| formula | symmetry | system | theory | remark | result |
|---|---|---|---|---|---|
| BaVF6 | R-3m | - | r²SCAN | doubtful | mean electron effective mass 7.73 electron masses |
| Sc9GaAl2 | P4/mmm | - | r²SCAN | - | magnetisation 0.24 T; spin polarisation at Fermi level 61 % |
| HfTaC2 | R-3m | - | r²SCAN | - | formation energy -0.94 eV per atom |
| TbBi2O4I | P4/mmm | temp. 300 K | r²SCAN | - | lattice thermal conductivity (a) 8.0 W/(m K); lattice thermal conductivity (b) 8.0 W/(m K); lattice thermal conductivity (c) 1.3 W/(m K) |
| Ta2WGe6 | C222 | - | r²SCAN | - | elastic constant (C11) 309 GPa; elastic constant (C12) 80.1 GPa; elastic constant (C13) 88.0 GPa; elastic constant (C22) 296 GPa; elastic constant (C23) 97.2 GPa; elastic constant (C33) 425 GPa |
| monoclinic zirconia | P21/c | calcium replacing zirconium next to magnesium replacing zirconium | HSE | the host may rearrange around Ca_Zr–Mg_Zr(-1) | binding energy (positive if they attract) (Ca_Zr(-1) + Mg_Zr(0) → Ca_Zr–Mg_Zr(-1)) 1.24 eV |
| NH4H2PO4 | P212121 | - | r2SCAN+rVV10 | - | distance to the next valence band 0.00 eV |
| dicalcium manganate | I4/mmm | (100) surface plane, top layer Ca2MnO4, then Ca2MnO4 | r2SCAN+U | - | filled surface states above valence top 0.55 eV; tensile surface stress averaged over directions 1.5 N/m |
| Fe3Cr2V(PO4)6 | P1 | - | HSE | - | calculated least direct gap 2.45 eV |
| Ca5Au2Sn | I4/mcm | - | r²SCAN | - | mean interband ε2 from 800 to 2500 nm 30 |
| Ca2Pt4InGe3 | P-4m2 | - | r²SCAN | - | permittivity at 633 nm (ε1) -9.6; permittivity at 633 nm (ε2) 15 |
| ordered Ge0.125Si0.875 | P-43m | - | r²SCAN | - | net magnetic moment 0.00 μB per atom |
| InCrMo2O6 | R3 | - | r2SCANh | - | formation energy -1.95 eV per atom |
| Li2CuMgF6 | P1 | - | r²SCAN | - | energy above hull 26 meV/atom; cohesive energy 4.35 eV/atom; density 3.54 g/cm³ |
| Rb3Tl2Br9 | P-3m1 | - | r2SCAN+rVV10 | - | formation energy -1.21 eV per atom |
| ScAu5 | P-62m | - | r²SCAN | - | absorption of a small sphere in water (400 to 700 nm) 16 μm²/μm³; absorption of a small sphere in water (700 to 1350 nm) 7.5 μm²/μm³ |
| MgRhCuIn | F-43m | - | r²SCAN | - | colour CIELAB (L*) 74; colour CIELAB (a*) 6; colour CIELAB (b*) 13; colour CIELAB (C*) 14 |
| Nb5GaSb2 | I4/mcm | - | r²SCAN | metallic, and in good metals electrons carry most of the heat | bulk over shear modulus 1.86; longitudinal sound speed 5.82 km/s; transverse sound speed 3.26 km/s; mean sound speed 3.62 km/s; Debye temperature 410 K; minimum lattice thermal conductivity 0.99 W/(m K) |
| BeHg2Zn2Se5 | I-4m2 | - | PET-OMAD-S+D3(BJ) (machine-learned potential) | - | lowest optical phonon at the zone centre (negative if imaginary) 24.26 cm⁻¹ |
| ErAlGe | Cmcm | - | r2SCAN + SOC | The undoped crystal's own electrons and holes change the coefficient by 10 μV/K or more up to 10²¹ per cm³ at 300 K, up to 10²¹ at 600 K and up to 10²¹ at 900 K, and the second set's often at heavier doping and lower temperature too. Those values hang on the overlap, and on giving electrons and holes the same relaxation time. r2SCAN can close a real gap | undoped Seebeck coefficient (c, 300 K) 0 μV/K; undoped Seebeck coefficient (c, 600 K) -1 μV/K; undoped Seebeck coefficient (c, 900 K) -3 μV/K |
| Sr3In(BO3)3 | R-3 | - | r²SCAN | - | electron Frohlich coupling 2.95; electron polaron binding 164 meV; electron polaron mass 1.1 m_e; hole Frohlich coupling 15.5; mean longitudinal polar phonon 53 meV |
| Pd3Pt | I4/mmm | - | r²SCAN | - | states at the Fermi level per eV per atom of its element (Pd 4d) 1.06; states at the Fermi level per eV per atom of its element (Pt 5d) 1.24 |
| Rb3TlI4 | I4/mmm | - | r2SCAN+rVV10 | - | energy above hull 9 meV/atom; cohesive energy 2.79 eV/atom; density 4.29 g/cm³; formation energy with spin-orbit coupling -1.422 eV/atom |
| Na6CdF12 | R-3 | - | r²SCAN | - | field gradient Vzz (Na) 1.08 ×10²¹ V/m²; field gradient's asymmetry (Na) 0.17; quadrupole coupling size (Na) 2.70 MHz; highest NQR line (Na) 1.36 MHz; field gradient Vzz (Cd) 6.82 ×10²¹ V/m²; field gradient's asymmetry (Cd) 0.00 |
| Be6BN4 | P3m1 | (10-10) surface plane | r²SCAN | - | surface energy 1.48 J/m² |
| Rb2PdS2 | Immm | -0.5% uniaxial strain along [100] | GGA-PBEsol | - | volume 25.5 Å³ per atom |
| ordered Bi2Se2.5S0.5 | C2/m | positive charge carriers (holes) | r2SCAN + SOC | The undoped crystal's own electrons and holes change the coefficient by 10 μV/K or more up to 10²⁰ per cm³ at 300 K, up to 10²¹ at 600 K and up to 10²¹ at 900 K, and the second set's often at heavier doping and lower temperature too. Those values, of which some even have their sign reversed, hang on the overlap, and on giving electrons and holes the same relaxation time. r2SCAN can close a real gap. HSE06 gives these bands a gap of 0.07 eV | Seebeck coefficient at 300 K (doping 1e+18 per cm³) -24 μV/K; Seebeck coefficient at 300 K (doping 1e+19 per cm³) -9 μV/K; Seebeck coefficient at 300 K (doping 1e+20 per cm³) 89 μV/K; Seebeck coefficient at 300 K (doping 1e+21 per cm³) 62 μV/K |
| magnesium arsenide | Ia-3 | - | r²SCAN | - | field gradient Vzz (Mg) -0.96 ×10²¹ V/m²; field gradient's asymmetry (Mg) 0.71; quadrupole coupling size (Mg) 4.60 MHz; highest NQR line (Mg) 1.28 MHz |
| Ca2Ir2In3 | C2/m | - | r²SCAN | - | shear modulus 34.6 GPa; Young's modulus 90.9 GPa; Poisson ratio 0.31; density 8.62 g/cm³; hydrostatic bulk modulus 78.0 GPa; universal anisotropy index 1.3 |
| SrCaGa | P4/nmm | - | HSE | - | calculated band gap 0.00 eV |
| film of face-centered cubic Pt (100) on cubic InAs (100) | - | - | r2SCAN+rVV10 | - | shortest distance across 2.41 Å; interface dipole 0.241 eV |
| NiOF3 | P-1 | - | r2SCAN+U+rVV10 | - | shear modulus 14.5 GPa; Young's modulus 37.2 GPa; Poisson ratio 0.29; density 3.72 g/cm³; hydrostatic bulk modulus 22.9 GPa; universal anisotropy index 6.4 |